DFT results

formula & space group & method & remark & result \\
\hline
CeTa$_3$O$_9$ & C2/m & r2SCAN+U & - & shortest Ta–O bond length 1.92 Å; shortest Ce–O bond length 2.45 Å \\
Hg$_2$Zn$_2$Se$_3$Te & Cm & HSEsol & - & calculated E$_g$ (direct) 0.686 eV; harmonic mean of the directional hole effective masses 0.141 m_e \\
Sm(0001) on CaF$_2$(110) & - & r2SCAN+rVV10 with HSE06 band edges & this method failed a lab check: a barrier's change between two metals on one substrate; 4f levels left out & n-SBH 1.90 eV; p-SBH 7.60 eV \\
Ca$_6$Ag$_2$Au & Immm & DFT-r2SCAN & - & mean Ca Bader volume 20.9 Å^3; mean Ag Bader volume 45.0 Å^3; mean Au Bader volume 57.0 Å^3 \\